Q: What does MS-PBEl give for the neutral Sb self-interstitial (Sb<sub>i</sub>) in La<sub>3</sub>Sb<sub>2</sub>S (P-3m1) (24-atom host supercell, chemical potentials taken from the elemental phases) (remark: doubtful: it includes the strain energy of another functional's geometry)?
A: The defect formation energy is 1.79 eV.

Q: What does r²SCAN+rVV10 and r²SCAN give for Ag<sub>2</sub>SiTe<sub>2</sub>Se (Cmc2<sub>1</sub>)?
A: The strongest Raman line is 171 cm-1, the strongest Raman line percent of area is 29, the strongest Raman line efficiency is 11000 ×10⁻⁹ per cm per sr, the total Raman efficiency is 36000 ×10⁻⁹ per cm per sr and the mean electronic permittivity is 9.71.

Task: estimate the r²SCAN+rVV10 result for non-crystalline Se<sub>0.48</sub>Te<sub>0.34</sub>Ge<sub>0.18</sub> (remark: a learned potential made the glass).
Answer: harmonic heat capacity (100 K) 0.195 J/(g K), harmonic heat capacity (150 K) 0.226 J/(g K), harmonic heat capacity (200 K) 0.240 J/(g K), harmonic heat capacity (250 K) 0.248 J/(g K), harmonic heat capacity (300 K) 0.253 J/(g K) and harmonic heat capacity (400 K) 0.258 J/(g K)

Q: What does PET-OMat-S (machine-learned potential) give for GdIrSi<sub>3</sub> (I4mm)?
A: The lowest optical phonon at the zone centre (negative if imaginary) is 96.35 cm⁻¹.

Task: estimate the r²SCAN+rVV10 result for CuInAlTe<sub>4</sub> (C222<sub>1</sub>).
Answer: volume 31.4 Å³/atom

Task: estimate the r²SCAN result for conichalcite CaCu(AsO<sub>4</sub>)(OH).
Answer: hole mass (along c) 3.8 m_e, hole mass (along b) 4.5 m_e and hole mass (along a) 9.8 m_e

Q: What does GGA-PBEsol give for Sc<sub>6</sub>RuCo (I4/mmm)?
A: The lattice constant a is 4.448 Å and the lattice constant c is 16.00 Å.

Task: estimate the r²SCAN result for cubic SrMoO<sub>3</sub> (Pm-3m).
Answer: energy of formation -2.62 eV/atom
When SrMoO3 (Pm-3m) is measured, the formation enthalpy is -306 kcal/mol (298 K).

Task: estimate the HSE06 + spin-orbit coupling result for electron transport in Rb<sub>2</sub>Pt(CN)<sub>4</sub> (Imma).
Answer: highest power factor over relaxation time (300 K) 8.0 ×10¹⁰ W/(m K² s), highest power factor over relaxation time (600 K) 19 ×10¹⁰ W/(m K² s) and highest power factor over relaxation time (900 K) 28 ×10¹⁰ W/(m K² s)

Q: What does r²SCAN + spin-orbit coupling give for CsHgMoCl<sub>6</sub> (P312)?
A: The magnetic anisotropy constant is -0.032 MJ/m³ and the magnetic anisotropy energy is -0.058 meV per magnetic atom.

Q: What does r²SCAN+rVV10 give for Th3Bi4 (I-43d)?
A: The bulk modulus is 77 GPa.

Q: What does HSE give for RbRhNp<sub>2</sub>S<sub>4</sub> (Cmcm)?
A: The computed band gap is 0.00 eV.

Q: What does r²SCAN+rVV10 with HSE06 band edges give for perovskite CaSnO<sub>3</sub>(010) with a Ba<sub>3</sub>P<sub>4</sub>(010) overlayer?
A: The valence offset (film less substrate) is 3.44 eV and the conduction offset (film less substrate) is 0.305 eV.

Q: What does r²SCAN give for an atomically thin sheet of BSe (R3m) (2-layer)?
A: The surface electron affinity is 2.96 eV.

Task: estimate the r²SCAN+rVV10 result for Zr(0001)/RbLuO<sub>2</sub>(0001) (remark: this method failed a lab check: work of separation).
Answer: work of separation 0.36 J/m²

Q: What does r²SCAN give for K<sub>2</sub>U<sub>3</sub>O<sub>8</sub>(TeO<sub>3</sub>)<sub>2</sub> (P-1)?
A: The computed least direct gap is 2.24 eV and the computed band gap with spin-orbit coupling is 1.89 eV.

Q: What does r²SCAN give for LaMnN<sub>3</sub> (P-1)?
A: The energy of formation is -0.87 eV/atom.

Task: estimate the SevenNet-0 (machine-learned potential) result for LuAgTe<sub>2</sub> (P-42<sub>1</sub>m).
Answer: volume 29.3 Å³/atom

Task: estimate the DFT-LDA result for LaNiBi (F-43m) (+1.2% shear strain between [001] and [110]).
Answer: lowest optical phonon at the zone centre (negative if imaginary) 119.0 cm⁻¹

Task: estimate the r²SCAN result for Ti2Ni2InSb (I-42d).
Answer: isochoric specific heat at 298 K 0.307 J/(g K)

Q: What does r²SCAN with HSE06 band edges give for interstitial Mn in zinc-blende GaAs (F-43m) (in the growth that favours it most) (remark: further charges may be stable)?
A: The formation energy with Fermi level in mid gap is 1.92 eV.

Task: estimate the DFT-LDA result for Tl<sub>3</sub>AsSeS<sub>2</sub> (Cm).
Answer: computed smallest direct gap 0.775 eV

Task: estimate the HSE result for LaTiSi2O7 (C2).
Answer: computed band gap 3.24 eV

Task: estimate the r²SCAN result for Y<sub>3</sub>PO<sub>3</sub> (C2/m).
Answer: hole mass (along b) 0.16 m_e, hole mass (at 6° from a) 4.4 m_e and hole mass (at 6° from the normal to the ab plane) 11 m_e